formula	symmetry	system	functional	MLIP migration energy for vacancy-mediated H diffusion along the most favorable pathway [eV]
Sc2CHF	P3m1, no. 156	ion: H, by: vacancy, directions: 1	a learned potential (on structures that it relaxed and DFT didn't)	1.02